DFT results

monoclinic Rb$_{2}$IF$_{7}$ (space group C2/c); DFT-r2SCAN; formation energy relative to the convex hull: 5 meV/atom; atomisation energy per atom: 3.13 eV/atom; ρ: 4.21 g cm⁻³; formation energy E$_{f}$ calculated with spin–orbit coupling (SOC): -2.235 eV/atom